First-principles data

* I-4 BAsO4(100) on F-43m SiC(100): r2SCAN+rVV10 with HSE06 band edges valence band step from SiC to BAsO₄ -3.82 eV, conduction band step from SiC to BAsO₄ 0.71 eV
* Fm-3m NaBr(100) on P4/nmm BaHfN2(001): r2SCAN+rVV10 with HSE06 band edges valence band step from BaHfN₂ to NaBr -2.41 eV, conduction band step from BaHfN₂ to NaBr 0.785 eV
* Fm3̄m RbCl(100) on top of P4̄m2 HgCdTe₂(001) [zincblende (100)]: r2SCAN+rVV10 with HSE06 band edges valence band step from HgCdTe₂ to RbCl -2.58 eV, conduction band step from HgCdTe₂ to RbCl 3.28 eV
* Pnma GeSe(100) on top of P6₃/m Si₃N₄(101̄0): r2SCAN+rVV10 with HSE06 band edges valence band step from Si₃N₄ to GeSe 1.67 eV, conduction band step from Si₃N₄ to GeSe -2.79 eV
* P4₂/mnm TiO₂(100) on top of Fm3̄m CrN(100): r2SCAN+rVV10 with HSE06 band edges valence band step from CrN to TiO₂ -1.97 eV, conduction band step from CrN to TiO₂ -0.21 eV
* P-3m1 Ge2Sb2Te5(0001) on I41/a CaZnF4(001): r2SCAN+rVV10 with HSE06 band edges valence band step from CaZnF₄ to Ge₂Sb₂Te₅ 5.54 eV, conduction band step from CaZnF₄ to Ge₂Sb₂Te₅ -1.95 eV
* P6₃mc ZnS(101̄0) [4H polytype] on top of Pmn2₁ Cu₂CdGeS₄(010): r2SCAN+rVV10 with HSE06 band edges valence band step from Cu₂CdGeS₄ to ZnS -0.703 eV, conduction band step from Cu₂CdGeS₄ to ZnS 1.04 eV
* Imma Zn₂SnO₄(001) [spinel (100)] on top of Fm3̄m SrS(100): r2SCAN+rVV10 with HSE06 band edges valence band step from SrS to Zn₂SnO₄ -1.22 eV, conduction band step from SrS to Zn₂SnO₄ -1.82 eV
* Fm3̄m ScN(100) on top of Fd3̄m Si(100), coincidence cell 3: r2SCAN+rVV10 with HSE06 band edges valence band step from Si to ScN -0.240 eV, conduction band step from Si to ScN -0.432 eV
* Cm AlGa3N4(010) [wurtzite (11-20)] on P-4m2 InGaP2(100) [zincblende (110)]: r2SCAN+rVV10 with HSE06 band edges valence band step from InGaP₂ to AlGa₃N₄ -1.32 eV, conduction band step from InGaP₂ to AlGa₃N₄ 0.63 eV
* F4̄3m AlAs(110) on top of Pnma YScO₃(001): r2SCAN+rVV10 with HSE06 band edges valence band step from YScO₃ to AlAs 2.70 eV, conduction band step from YScO₃ to AlAs -1.62 eV
* C2/c BiO2(111) on Fd-3m Si(111): r2SCAN+rVV10 with HSE06 band edges valence band step from Si to BiO₂ -1.93 eV, conduction band step from Si to BiO₂ -0.738 eV